We ran r2SCAN on GdPtIn (Pnma) and found that its formation energy from the elements is -1.06 eV/atom.
We ran r2SCAN on the (110) face of PdPtAg (Imm2) and found that its surface energy σ is 1.36 J/m^2.
When EuGa2H2 (P-3m1) is calculated with r2SCAN, the crystal elongation from the Wulff construction is 1, the flatness of the Wulff construction is 1.23, the largest {hkl} Wulff area fraction is 45 %, the area-weighted mean surface energy from the Wulff construction is 0.90 J/m^2, the 5 nm particle formation energy is -0.418 eV/atom and the area fraction of {0001} facets in the Wulff shape is 9 %.
When ThIBr (P6_3/mmc) is calculated with r2SCAN, the photon-energy span of the optically clear window above the lowest-lying plasmon mode is 0.00 eV, the width of the hyperbolic energy window is 0.25 eV, the CIELAB chroma is 11, the CIE 1976 lightness (L*) is 53, the redness (a*) is 10 and the yellowness (b*) is 4.
When K3NaMgCl6 (R-3c) is calculated with r2SCAN, the r2SCAN high-frequency relative permittivity is 2.43.
When cubic perovskite CsCdF3 (-1% (001) biaxial strain) is calculated with PBEsol, the V/N is 17.6 Å³ per atom.
When Li2CuScO4 (I-4m2) is calculated with r2SCAN, the formation energy from the elements is -2.22 eV/atom.
When PdInSb (F-43m) is calculated with r²SCAN+rVV10, the formation energy from the elements is -0.40 eV/atom.
We ran PBE on Pt2Al3 (P-3m1) (-0.5% uniaxial strain parallel to [0001]) and found that its V/N is 16.4 Å³ per atom.
We ran r2SCAN on interstitial C (C_i) in B31 NiSi and found that its single-atom carbon binding energy in the host is -2.75 eV, its volume occupied by a single inserted C atom is 9.7 Å^3 and its M_tot(host cell + one C atom) − M_tot(host cell) is 0.00 Bohr magnetons.
We ran r2SCAN on GdTiVN4 (Amm2) and found that its magnetic moment is 0.99 μB per atom.
When a sheet of Pt3SSe5 (Cm) (2 layers) is calculated with PBE+D3(BJ), the cleaving energy is 0.68 J/m^2.
We ran PBEsol on HgZnSe2 (R3m) and found that its elastic stiffness c44 is 17.71 GPa, its Voigt-Reuss-Hill Poisson ratio ν_VRH is 0.347, its vL (polycrystal) is 3.448 km s⁻¹, its isotropic aggregate VS is 1.669 km s⁻¹ and its Debye temperature derived from elastic moduli is 189.5 K.
When GaAl2AsN4 (I-42m) is calculated with r2SCAN, the electronic DOS in a window of about ±0.2 eV centered on the Fermi energy is 0.072 states/eV per atom.
We ran PBEsol on Mg2HgSSe2 (I-4m2) (remark: doubtful) and found that its relative permittivity εr (electronic contribution, averaged over directions) is 6.451, its directionally averaged lattice thermal conductivity κL at 300 K is 1.863 W/(m·K), its κ_lat ⊥ c at 300 K is 2.352 W/(m·K), its isotopically pure lattice thermal conductivity κ_pure at 300 K, averaged over x, y and z is 1.899 W/(m·K) and its n∞ (orientational average) is 2.540.
We ran PET-OMAD-S (machine-learned potential) on SiSe2 (P41212) and found that its softest optical mode frequency at q = 0 (negative if unstable) is 41.50 cm-1.